HSE06 with spin–orbit coupling gives Ga2Te3 in I41md a ratio of a-axis electrical conductivity to relaxation time at 900 K without doping of 0.0013 ×10¹⁸ per Ω m s and an intrinsic electrical conductivity in the c direction divided by the relaxation time at 900 K of 0.00079 ×10¹⁸ per Ω m s.

DFT-PBEsol gives Mg4Cu2S5O in C2/m a formation enthalpy of -0.97 eV/atom.

DFT-r2SCAN gives Ni2HfGe in Cmcm a magnitude of the Hf quadrupole coupling constant of 596 MHz, a maximum hafnium nuclear quadrupole resonance (NQR) frequency of 127 MHz, a zz component of the Ge electric-field-gradient tensor in its principal axis system of 3.06 ×10²¹ V/m², an electric field gradient asymmetry η at the germanium nucleus of 0.42, a magnitude of the Ge quadrupole coupling constant of 14.5 MHz and a maximum germanium nuclear quadrupole resonance (NQR) frequency of 2.38 MHz.

r2SCAN+rVV10 gives Lu4Pt3P4 in P-43m a density ρ of 10.42 g/cm³, a formation energy ΔEcp relative to the most competing phases of 384 meV/atom and a cohesive energy Ec of 5.74 eV/atom.

r2SCAN+U gives Rb2BaV3F12 in C2/m a computed total gap width in the non-metallic spin channel of 6.32 eV.

r2SCAN+rVV10 predicts that a trigonal SiO2(01-11)/In2O3(100) junction has a minimum distance across the interface d_min of 1.58 Å.

DFT-r2SCAN gives MoRhPd2 in R3m an imaginary part of the dielectric constant due to interband transitions at 0.5 eV of 122, an imaginary part of the dielectric constant due to interband transitions at 0.75 eV of 75, an imaginary part of the dielectric constant due to interband transitions at 1 eV of 60, an imaginary part of the dielectric constant due to interband transitions at 1.25 eV of 54, an imaginary part of the dielectric constant due to interband transitions at 1.5 eV of 45 and an imaginary part of the dielectric constant due to interband transitions at 2 eV of 32.

r2SCAN with HSE06 band edges predicts that a Ho self-interstitial in HoTaO4 in C2/c (remark: 4f levels left out) has a (+3/+2) level relative to the valence band maximum of 3.74 eV, a (+3/+2) level's depth below the conduction band minimum of 1.97 eV, a (+2/+1) level relative to the valence band maximum of 4.12 eV and a (+2/+1) level's depth below the conduction band minimum of 1.60 eV.

DFT-r2SCAN predicts that YTiAu6 in Pmm2 has a shear modulus μ of 39.3 GPa, a Young's modulus of 107 GPa, a Poisson's ratio of 0.36, a density ρ of 14.9 g/cm³, a bulk modulus (K) of 130 GPa and an A^U of 0.50.

DFT-r2SCAN gives Ba2MgC6O6N6 in R-3 a Froehlich coupling parameter of the electron polaron of 4.46, an e⁻ polaron binding energy of 220 meV, an electron polaron effective mass of 5.5 m_0, a dimensionless Fröhlich hole–phonon coupling constant of 9.66 and a ⟨ħω_LO⟩ of 46 meV.

r2SCAN+rVV10 gives amorphous Bi69Si16Nb15 oxide (remark: a learned potential made the glass) a density ρ of 7.144 g/cm³, a Young's modulus of 49.384 GPa, a cation coordination number (mean) of 5.239, an average bond length of 2.174 Å and an energy of formation of -1.923 eV/atom.

r2SCAN+rVV10 predicts that As2S9 in P321 has a density ρ of 1.57 g/cm³ and a cohesive energy Ec of 3.06 eV/atom.

r2SCAN+rVV10 gives FrCmS2 in R-3m an occupation number n_6d per Cm atom of 1.8, an occupation number n_5f per Cm atom of 7.1, a centroid of the occupied Cm 5f PDOS (VBM set to zero) of -2.03 eV, a S 3p orbital occupancy per atom of 4.8 and a VBM-referenced center of mass of the occupied S 3p partial DOS of -1.52 eV.

r2SCAN shifted to the HSE06 gap predicts that K2TcO4 in C2/m has a refractive index in the long-wavelength limit of 1.80, a high-frequency dielectric constant of 3.24, an index of refraction at 589 nm of 1.84, a long-wavelength birefringence of 0.064, a double refraction for 589 nm light of 0.078 and a threshold energy for direct absorption of 1 per micrometer of 2.84 eV.

r2SCAN+U gives Ta3W(PO4)6 in R3 a zz component of the W electric-field-gradient tensor in its principal axis system of 1.53 ×10²¹ V/m² and an electric field gradient asymmetry η at the tungsten nucleus of 0.00.

r2SCAN+rVV10 gives Rb2CdI2Cl2 in Ama2 an electron effective mass of 0.49 m_0.

DFT-r2SCAN predicts that MnFeRh6 in P4/mmm has a computed band gap of 0.00 eV.

DFT-r2SCAN predicts that RbK3Os2O6 in P-3 has an Os–O nearest-neighbor distance of 1.78 Å, a K–O nearest-neighbor distance of 2.69 Å and a Rb–O nearest-neighbor distance of 2.86 Å.

DFT-r2SCAN predicts that Ti2Fe3Al in P63/mmc has a zz component of the Ti electric-field-gradient tensor in its principal axis system of -0.44 ×10²¹ V/m², an electric field gradient asymmetry η at the titanium nucleus of 0.00, a magnitude of the Ti quadrupole coupling constant of 2.65 MHz, a maximum titanium nuclear quadrupole resonance (NQR) frequency of 0.569 MHz, a zz component of the Fe electric-field-gradient tensor in its principal axis system of -5.78 ×10²¹ V/m² and an electric field gradient asymmetry η at the iron nucleus of 0.19.

r2SCAN with spin–orbit coupling predicts that Na4Pd3O8 in R-3m has a r2SCAN band gap with spin-orbit coupling of 1.12 eV.

DFT-r2SCAN gives SrCu2SiS4 in I-42m (remark: without LO-TO splitting) an ω_max(Γ) of 521 1/cm.

DFT-r2SCAN predicts that Ti6Ge5 in Ibam has an elastic stiffness constant C44 of 79.8 GPa, an elastic stiffness constant C55 of 96.6 GPa and an elastic stiffness constant C66 of 92.5 GPa.

DFT-r2SCAN gives Sc2HfIr9 in P4/mmm a reflectivity (450 nm) of 42 %, a reflectivity (550 nm) of 61 %, a reflectivity (633 nm) of 63 % and a reflectivity (650 nm) of 62 %.

r2SCAN+rVV10 gives DySI in Pmmn (remark: without LO-TO splitting) an ω_max(Γ) of 314 1/cm.